According to DFT-r2SCAN, Co<sub>2</sub>WTiSi<sub>2</sub> [No. 122] has a calculated density of 8.07 g cm⁻³ and a cohesive energy of 5.77 eV atom⁻¹.

According to DFT-r2SCAN, BeAs [No. 63] has a formation energy per atom of -0.19 eV atom⁻¹.

According to DFT (LDA), Li<sub>4</sub>ClF<sub>3</sub> [No. 221] has an atomic volume of 10.0 Å3/atom.

At the DFT-PBE level, WTiB<sub>4</sub> [No. 71] shows a magnetization M of 0.00 Bohr magnetons per atom.

According to DFT-r2SCAN, LiScS2 [R-3m] has a calculated density of 2.68 g cm⁻³ and a signed distance to the hull of all other phases (positive above) of -87 meV atom⁻¹.

At the DFT-r2SCAN level, Sc₂GdGe₂ [I4/mmm] shows a calculated density of 5.86 g cm⁻³, a cohesive energy of 4.73 eV atom⁻¹ and a density of states at the Fermi energy of 0.55 per eV per atom.

At the DFT-PBEsol level, MgZn2SSe2 [I-4m2] shows a formation energy per atom of -0.87 eV atom⁻¹.

According to r²SCAN+rVV10, Sn2P2S6 [Pc] has a calculated density of 3.50 g cm⁻³, a signed distance to the hull of all other phases (positive above) of -26 meV atom⁻¹ and a cohesive energy of 3.68 eV atom⁻¹. Experiment gives Sn2P2S6 (Pc) a density of 3.574 g/cm³ (monoclinic, single crystal, calculated from X-ray cell).